DFT results

[GGA-PBEsol] rock-salt YS [Fm-3m], at 0.5 GPa: average linear CTE at 300 K = 10.53 ppm/°C, heat-capacity-weighted average of the mode Grüneisen parameters at 300 K = 1.774, Cp (300 K) = 46.88 J/(mol K), S(298.15 K) = 59.34 J/(mol K)
[PET-OMAD-S (machine-learned potential)] rock salt ScN: average linear CTE at 300 K = 7.902 ppm/°C, heat-capacity-weighted average of the mode Grüneisen parameters at 300 K = 1.640, Cp (300 K) = 37.84 J/(mol K), S(298.15 K) = 29.62 J/(mol K) [experiment: linear thermal expansion coefficient = 8.1 10⁻⁶/K (Debye-Scherrer X-ray diffraction), heat capacity = 37.1 J/(mol K) (298.15 K), standard entropy = 29.7 J/(mol K) (298.15 K)]
[PET-OMAD-S (machine-learned potential)] Co₂HfSi₂ (cobalt hafnium silicide) [I4/mmm]: average linear CTE at 300 K = 8.353 ppm/°C, heat-capacity-weighted average of the mode Grüneisen parameters at 300 K = 1.740, Cp (300 K) = 107.50 J/(mol K), S(298.15 K) = 120.45 J/(mol K)
[GGA-PBEsol] AlB2-type VB₂ [P6/mmm]: average linear CTE at 300 K = 5.386 ppm/°C, heat-capacity-weighted average of the mode Grüneisen parameters at 300 K = 1.465, Cp (300 K) = 45.57 J/(mol K), S(298.15 K) = 30.72 J/(mol K) [experiment: linear thermal expansion coefficient = 7.6 10⁻⁶/K (300 to 1300 K), heat capacity = 47 J/(mol K) (298.15 K), standard entropy = 7.2 cal/(mol K) (298 K)]
[GGA-PBE] cubic diamond (C), at 6 GPa: average linear CTE at 300 K = 1.010 ppm/°C, heat-capacity-weighted average of the mode Grüneisen parameters at 300 K = 0.750, Cp (300 K) = 6.233 J/(mol K), S(298.15 K) = 2.359 J/(mol K) [experiment: C (diamond, Fd-3m) at ambient pressure: linear thermal expansion coefficient = 1 10⁻⁶/K (298 K), Grüneisen parameter = 1.1 (293 K, from expansion), heat capacity = 6.11 J/(mol K) (300 K, type IIa), standard entropy = 2.377 J/(mol K) (298 K)]
[PET-OMAD-S (machine-learned potential)] LaSn₂Pb intermetallic [P4/mmm]: average linear CTE at 300 K = 14.53 ppm/°C, heat-capacity-weighted average of the mode Grüneisen parameters at 300 K = 1.566, Cp (300 K) = 100.56 J/(mol K), S(298.15 K) = 207.12 J/(mol K)
[GGA-PBEsol] CuAu-ordered GaInSb₂ [P4̄m2]: average linear CTE at 300 K = 6.149 ppm/°C, heat-capacity-weighted average of the mode Grüneisen parameters at 300 K = 0.678, Cp (300 K) = 96.44 J/(mol K), S(298.15 K) = 166.92 J/(mol K)
[PET-OMAD-S (machine-learned potential)] Be₂AlRh₃ intermetallic [P3̄m1]: average linear CTE at 300 K = 9.571 ppm/°C, heat-capacity-weighted average of the mode Grüneisen parameters at 300 K = 1.831, Cp (300 K) = 130.02 J/(mol K), S(298.15 K) = 140.04 J/(mol K)